Simulation summary

At the r2SCAN level, the lead molybdenum fluoride PbMoF6 in I4/m, No. 87 shows a formation energy of -2.64 eV per atom.